Computed values

r2SCAN+rVV10 predicts that Nb2VSe6 (space group P-1) has an elastic constant (C11) of 96.6 GPa, an elastic constant (C12) of 9.4 GPa, an elastic constant (C13) of 12.3 GPa, an elastic constant (C22) of 37.2 GPa, an elastic constant (C23) of 26.8 GPa and an elastic constant (C33) of 57.8 GPa.

HSE06 gives antisite tungsten on the lutetium sublattice in Lu2WO6 (space group P212121) (crystallographic site 4a located at 0.01, 0.1, 0.47) a transition level above valence band (-2/-3) of 4.51 eV and a transition level below conduction band (-2/-3) of 0.45 eV.

r2SCAN gives VCrPt2 (space group Cmmm) a quadrupole coupling size (Cr) of 2.57 MHz and a highest NQR line (Cr) of 1.36 MHz.

r2SCAN gives Ti2AgN (space group Pmmn) a reflectance (450 nm) of 48 %, a reflectance (550 nm) of 51 %, a reflectance (633 nm) of 56 % and a reflectance (650 nm) of 58 %.